Compound; Method; Remark; Result
MgCu2-type ScNi2 (100)/trigonal La2O3 (0001) contact; r²SCAN+rVV10 with HSE06 band edges; this method failed a lab check: a barrier's change between two metals on one substrate; "Schottky barrier to the conduction band 1.32 eV; Schottky barrier to the valence band 3.95 eV"
orthorhombic CoB (001)/orthorhombic RuAs2 (010) contact; r²SCAN+rVV10 with HSE06 band edges; this method failed a lab check: a barrier's change between two metals on one substrate; "Schottky barrier to the conduction band 0.03 eV; Schottky barrier to the valence band 0.97 eV"
monoclinic Cu6Sn5 (100)/cubic spinel ZnAl2S4 (110) contact; r²SCAN+rVV10 with HSE06 band edges; this method failed a lab check: a barrier's change between two metals on one substrate; "Schottky barrier to the conduction band 1.18 eV; Schottky barrier to the valence band 2.23 eV"
tetragonal MoO2 (101)/cubic HfO2 (110) contact, coincidence cell 2; r²SCAN+rVV10 with HSE06 band edges; this method failed a lab check: a barrier's change between two metals on one substrate; "Schottky barrier to the conduction band 1.70 eV; Schottky barrier to the valence band 3.73 eV"
Na (110) coating on tetragonal zirconia-structured ZrO2 (101); r²SCAN+rVV10 with HSE06 band edges; -; Schottky barrier to the conduction band 0.53 eV
P63/mmc AuSn(10-11) on P4/nmm LaOBr(001); r²SCAN+rVV10 with HSE06 band edges; this method failed a lab check: a barrier's change between two metals on one substrate; "Schottky barrier to the conduction band 1.75 eV; Schottky barrier to the valence band 3.28 eV"
TiN (001) coating on corundum-structured In2O3 (11−20); r²SCAN+rVV10 with HSE06 band edges; -; Schottky barrier to the conduction band -0.679 eV
rhombohedral PdCoO2 (0001)/stannite-type Ag2ZnSnS4 (103) contact; r²SCAN+rVV10 with HSE06 band edges; this method failed a lab check: a barrier's change between two metals on one substrate; "Schottky barrier to the conduction band 0.40 eV; Schottky barrier to the valence band 0.93 eV"